DFT results

When dimercury dichloride (HgCl) (space group I4/mmm) is calculated with r²SCAN+D3(BJ), the volume of the unit cell is 218.0 Å³ and the number of atoms in the cell is 8.

When Ba<sub>2</sub>Ag<sub>10</sub>S<sub>7</sub> (space group P1) is calculated with r²SCAN, the unit-cell volume is 413.6 Å³ and the number of atoms in the cell is 19.

When In<sub>4</sub>CuO<sub>7</sub> (space group C2/m) is calculated with r²SCAN, the unit-cell volume (Z = 2) is 326.4 Å³ and the volume per atom is 13.60 Å³.

When HfTi3CN3 (space group Amm2) is calculated with PET-OMat-S (machine-learned potential), the volume of the unit cell is 165.5 Å³ and the number of formula units Z is 2.